Computed values

crystal & space group & case & method & result \\
\hline
Ga$_2$BaAs & Cm & - & r2SCAN+rVV10 & Ba 5d projected DOS at the Fermi level (states/eV per Ba atom) 0.065; Ga 4s projected DOS at the Fermi level (states/eV per Ga atom) 0.012; Ga 4p projected DOS at the Fermi level (states/eV per Ga atom) 0.065; As 4s projected DOS at the Fermi level (states/eV per As atom) 0.007; As 4p projected DOS at the Fermi level (states/eV per As atom) 0.043 \\
tetragonal bismuth chloride oxide & - & freestanding sheet, 1 layer thick & r2SCAN+D3(BJ) & average electron effective mass 0.29 m_e \\
Li2SrAg2P2 & R-3m & Si substituting for P, 1 in 8 & r2SCAN+SOC & energy of substitution 1.49 eV \\
Ga$_2$Ti$_6$C & P$\bar{6}$2m & - & r²SCAN & volume dependence of the magnetic moment, ∂ln m/∂ln V 10.4; hydrostatic bulk modulus 144 GPa \\
Ni$_2$ScLaGe$_2$ & P$\bar{3}$m1 & - & r²SCAN & interband ε$_2$ at 0.5 eV 27; interband ε$_2$ at 0.75 eV 25; interband ε$_2$ at 1 eV 19; interband ε$_2$ at 1.25 eV 11; interband ε$_2$ at 1.5 eV 14; interband ε$_2$ at 2 eV 13 \\
CsInSn2F8 & P-1 & - & r²SCAN & energy above the hull (EAH) 41 meV atom⁻¹; cohesive energy 4.03 eV/atom; volumetric mass density 4.69 g cm⁻³; formation energy with SOC -2.633 eV/atom \\
α-titanium & P6$_3$/mmc & (10$\bar{1}$1)-oriented surface, slab thickness = 11.0 Å & r²SCAN & avg. NN distance r$_{NN}$ 2.821 Å; distance between the top and bottom atomic planes of the slab 9.103 Å; shortest interatomic distance 2.802 Å \\
VHfW$_2$S$_8$ & Pma2 & 2:2 superlattice & rev-vdW-DF2 & density of electronic states g(E) within roughly 0.4 eV on either side of the Fermi level 0.539 states/eV per atom \\